With SevenNet-0 (machine-learned potential), we obtain for orthorhombic Mn2La2O5 in Pbam, #55 a unit cell volume of 268.8 Å³ and a number of formula units Z of 2.